Computed values

hexagonal Y3Ge5 (space group P-62c) by DFT-r2SCAN => mass density 6.08 g/cc, signed distance to the hull of all other phases (positive above) -15 meV atom⁻¹, cohesive energy per atom 4.74 eV atom⁻¹, density of states at the Fermi level 0.22 per eV per atom
Ni2Rh4Hg7Pb5 (space group Cm) by r2SCAN+rVV10 => mass density 13.36 g/cc, cohesive energy per atom 3.01 eV atom⁻¹, density of states at the Fermi level 0.45 per eV per atom
SrPt2Cd3 (space group P6/mmm), no spin by DFT-r2SCAN => mass density 10.24 g/cc, cohesive energy per atom 3.31 eV atom⁻¹, density of states at the Fermi level 0.389 per eV per atom
La4Ni2CdSn (space group Pmc21) by DFT-r2SCAN => mass density 6.64 g/cc, signed distance to the hull of all other phases (positive above) 28 meV atom⁻¹, cohesive energy per atom 4.15 eV atom⁻¹, density of states at the Fermi level 0.85 per eV per atom
LiZnGa (space group Imm2) by DFT-PBEsol => mass density 5.40 g/cc, density of states at the Fermi level 0.26 per eV per atom
KBiP2S6 (space group Pc) by r2SCAN+rVV10 => mass density 3.55 g/cc, signed distance to the hull of all other phases (positive above) 22 meV atom⁻¹, cohesive energy per atom 3.52 eV atom⁻¹
SrTc2O6 (space group P-31m) by DFT-r2SCAN => mass density 5.03 g/cc, signed distance to the hull of all other phases (positive above) 62 meV atom⁻¹, cohesive energy per atom 5.49 eV atom⁻¹, density of states at the Fermi level 0.05 per eV per atom
Na3Mn2Sn2S8 (space group P2) by DFT-PBE => mass density 2.87 g/cc, signed distance to the hull of all other phases (positive above) 63 meV atom⁻¹, cohesive energy per atom 3.48 eV atom⁻¹
NbPdSi (space group Pnma) by DFT-r2SCAN => mass density 8.36 g/cc, signed distance to the hull of all other phases (positive above) -19 meV atom⁻¹, cohesive energy per atom 5.78 eV atom⁻¹, density of states at the Fermi level 0.55 per eV per atom
LuNi2As2 (space group I4/mmm) by DFT-r2SCAN => mass density 9.52 g/cc, signed distance to the hull of all other phases (positive above) 108 meV atom⁻¹, cohesive energy per atom 4.60 eV atom⁻¹, density of states at the Fermi level 0.31 per eV per atom
ordered MnSe0.75S0.25 (space group R-3m) by r2SCAN+rVV10 => mass density 5.35 g/cc, signed distance to the hull of all other phases (positive above) 30 meV atom⁻¹, cohesive energy per atom 4.07 eV atom⁻¹
LaNiZn4 (space group P-6m2) by DFT-r2SCAN => mass density 7.50 g/cc, cohesive energy per atom 2.76 eV atom⁻¹, density of states at the Fermi level 0.54 per eV per atom
CaAlVO5 (space group C2/c) by r2SCAN+rVV10 => mass density 3.60 g/cc, cohesive energy per atom 6.24 eV atom⁻¹
Rb2Hg3Sn2F12 (space group C2/m) by r2SCAN+rVV10 => mass density 6.03 g/cc, cohesive energy per atom 3.58 eV atom⁻¹
TiCrGe (space group P-62m) by DFT-r2SCAN => mass density 6.34 g/cc, signed distance to the hull of all other phases (positive above) 8 meV atom⁻¹, cohesive energy per atom 4.46 eV atom⁻¹, density of states at the Fermi level 0.42 per eV per atom
MnTcO3 (space group P-1) by r2SCAN+U => mass density 5.94 g/cc